Simulation summary

We ran PBEsol on Hf2WGa3 in #166 and found that its volume of the conventional unit cell (hexagonal axes) is 301.9 Å³ and its number of formula units Z is 3.
We ran EAM (force field) on MgZr in #129 and found that its volume of the unit cell (4 atoms) is 89.00 Å³ and its volume per atom is 22.25 Å³.
We ran r2SCAN on AgLiCdO2 in #156 and found that its unit cell volume is 65.25 Å³ and its number of formula units Z is 1.
When PdPtGe in #38 is calculated with PBEsol, the conventional cell volume (Z = 6) is 270.1 Å³.
When Th2ZnGa3 in #69 is calculated with r2SCAN, the unit cell volume is 1066 Å³ and the number of atoms in the cell is 48.
When Ir2Ni in #62 is calculated with PBEsol, the unit cell volume (Z = 4) is 155.5 Å³.
We ran MACE-MPA-0 (machine-learned potential) on TiNbCN in #12 and found that its cell volume (32 atoms) is 336.1 Å³.
We ran r2SCAN+rVV10 on SnTe in #62 and found that its cell volume V is 257.7 Å³, its number of formula units Z is 4 and its volume per atom is 32.21 Å³.
We ran r2SCAN on Sn6Te3Se2 in #12 and found that its cell volume (Z = 2) is 665.4 Å³ and its volume per atom is 30.25 Å³.
When Ga4NbO8 in #12 is calculated with r2SCAN, the cell volume is 298.7 Å³ and the number of atoms in the cell is 26.
When Ag2SiTe3 in #9 is calculated with HSE06, the cell volume is 733.6 Å³ and the number of atoms in the cell is 24.
We ran HSE06 on MgZnTe2 in #6 and found that its cell volume (16 atoms) is 501.0 Å³.
We ran r2SCAN on K4MgPu3O12 in #229 and found that its volume of the unit cell is 586.4 Å³ and its number of atoms in the cell is 40.
When La2PdPt in #38 is calculated with r2SCAN, the volume of the conventional unit cell (8 atoms) is 203.4 Å³.
We ran RPBE on GaAlSb2 in #115 and found that its unit-cell volume is 123.4 Å³ and its number of formula units Z is 1.
When bcc Zr is calculated with MACE-MPA-0 (machine-learned potential), the conventional cell volume (2 atoms) is 46.63 Å³.